Task: estimate the DFT-r2SCAN result for Ir₃Se₈ [R-3].
Answer: number of electrons in occupied 5d states per Ir atom 7.7, normalized first moment of the occupied Ir 5d projected density of states about E_F -3.92 eV, number of electrons in occupied 4p states per Se atom 4.2 and normalized first moment of the occupied Se 4p projected density of states about E_F -4.90 eV

Task: estimate the DFT-r2SCAN result for BiSc₄Se₂ [Cmcm].
Answer: number of electrons in occupied 3d states per Sc atom 2.0, normalized first moment of the occupied Sc 3d projected density of states about E_F -2.22 eV, number of electrons in occupied 6s states per Bi atom 1.7, normalized first moment of the occupied Bi 6s projected density of states about E_F -11.60 eV, number of electrons in occupied 6p states per Bi atom 4.0 and normalized first moment of the occupied Bi 6p projected density of states about E_F -3.10 eV

Q: What does DFT-r2SCAN give for Bi₂Pd₂ScY [Pm]?
A: The number of electrons in occupied 6s states per Bi atom is 1.6, the DOS-weighted average of E − E_VBM over occupied Bi 6s states is -11.71 eV, the number of electrons in occupied 6p states per Bi atom is 3.8 and the DOS-weighted average of E − E_VBM over occupied Bi 6p states is -3.28 eV.

Q: What does DFT-r2SCAN give for AsLaS [I4/mmm]?
A: The number of electrons in occupied 5d states per La atom is 1.9, the number of electrons in occupied 4f states per La atom is 0.2, the normalized first moment of the occupied La 4f projected density of states about E_F is -1.86 eV, the number of electrons in occupied 4s states per As atom is 1.7, the normalized first moment of the occupied As 4s projected density of states about E_F is -10.19 eV and the number of electrons in occupied 4p states per As atom is 3.4.

Q: What does DFT-r2SCAN give for Au₁₀GaZn₆ [P-31m]?
A: The number of electrons in occupied 4p states per Ga atom is 2.9 and the normalized first moment of the occupied Ga 4p projected density of states about E_F is -3.68 eV.

Task: estimate the DFT-r2SCAN result for MgPt₄Si₃Y₂ [P-4m2].
Answer: number of electrons in occupied 4d states per Y atom 2.1, normalized first moment of the occupied Y 4d projected density of states about E_F -2.83 eV, number of electrons in occupied 5d states per Pt atom 9.0, normalized first moment of the occupied Pt 5d projected density of states about E_F -4.24 eV, number of electrons in occupied 3p states per Si atom 3.1 and normalized first moment of the occupied Si 3p projected density of states about E_F -4.08 eV

Q: What does DFT-r2SCAN give for C₃Ga₃V₄Zr₂ [C2/c]?
A: The number of electrons in occupied 4d states per Zr atom is 3.0, the normalized first moment of the occupied Zr 4d projected density of states about E_F is -2.89 eV, the number of electrons in occupied 3d states per V atom is 3.9, the normalized first moment of the occupied V 3d projected density of states about E_F is -2.61 eV, the number of electrons in occupied 4s states per Ga atom is 1.0 and the normalized first moment of the occupied Ga 4s projected density of states about E_F is -7.31 eV.

Q: What does DFT-r2SCAN give for F₇HK₂Ti [P2₁/m]?
A: The number of electrons in occupied 2p states per F atom is 5.6 and the DOS-weighted average of E − E_VBM over occupied F 2p states is -1.19 eV.

Task: estimate the DFT-r2SCAN result for In₄Rh₅Zr [P4/mmm].
Answer: number of electrons in occupied 4d states per Zr atom 2.8, normalized first moment of the occupied Zr 4d projected density of states about E_F -3.33 eV, number of electrons in occupied 4d states per Rh atom 8.5, normalized first moment of the occupied Rh 4d projected density of states about E_F -2.70 eV, number of electrons in occupied 5s states per In atom 1.0 and normalized first moment of the occupied In 5s projected density of states about E_F -6.97 eV

Task: estimate the r²SCAN+rVV10 result for C₄H₈Cl₂NpO₃ [C2/c].
Answer: number of electrons in occupied 6d states per Np atom 1.7, DOS-weighted average of E − E_VBM over occupied Np 6d states -3.53 eV, number of electrons in occupied 5f states per Np atom 3.8, DOS-weighted average of E − E_VBM over occupied Np 5f states -1.83 eV, number of electrons in occupied 1s states per H atom 0.7 and DOS-weighted average of E − E_VBM over occupied H 1s states -4.56 eV

Task: estimate the DFT-r2SCAN result for BaGe₂Pd₉ [I4₁/amd].
Answer: number of electrons in occupied 4p states per Ge atom 2.6 and normalized first moment of the occupied Ge 4p projected density of states about E_F -4.34 eV

Task: estimate the DFT-r2SCAN result for Al₄CoFe₃ [P4/mmm].
Answer: number of electrons in occupied 3d states per Fe atom 6.9, normalized first moment of the occupied Fe 3d projected density of states about E_F -2.27 eV, number of electrons in occupied 3d states per Co atom 8.1, normalized first moment of the occupied Co 3d projected density of states about E_F -2.06 eV, number of electrons in occupied 3p states per Al atom 2.4 and normalized first moment of the occupied Al 3p projected density of states about E_F -4.16 eV

Q: What does r²SCAN+rVV10 give for C30H30N2O16Y2 [P-1]?
A: The number of electrons in occupied 2p states per C atom is 2.6, the DOS-weighted average of E − E_VBM over occupied C 2p states is -4.47 eV, the number of electrons in occupied 2p states per O atom is 4.7 and the DOS-weighted average of E − E_VBM over occupied O 2p states is -2.81 eV.

Q: What does DFT-r2SCAN give for Pd₉Si₂ [Pnma]?
A: The number of electrons in occupied 4d states per Pd atom is 9.3, the normalized first moment of the occupied Pd 4d projected density of states about E_F is -2.84 eV, the number of electrons in occupied 3p states per Si atom is 2.6 and the normalized first moment of the occupied Si 3p projected density of states about E_F is -4.79 eV.

Task: estimate the DFT-r2SCAN result for In₂Mg₄Sn₃ [P-1].
Answer: number of electrons in occupied 5s states per In atom 1.5, normalized first moment of the occupied In 5s projected density of states about E_F -5.16 eV, number of electrons in occupied 5p states per In atom 2.6, normalized first moment of the occupied In 5p projected density of states about E_F -3.18 eV, number of electrons in occupied 5s states per Sn atom 1.7 and normalized first moment of the occupied Sn 5s projected density of states about E_F -6.96 eV

Task: estimate the r²SCAN+rVV10 result for La₈S₃SiTe₄ [R-3m].
Answer: number of electrons in occupied 5d states per La atom 2.1, number of electrons in occupied 4f states per La atom 0.2, normalized first moment of the occupied La 4f projected density of states about E_F -2.22 eV, number of electrons in occupied 3p states per Si atom 2.9, normalized first moment of the occupied Si 3p projected density of states about E_F -1.60 eV and number of electrons in occupied 5s states per Te atom 1.6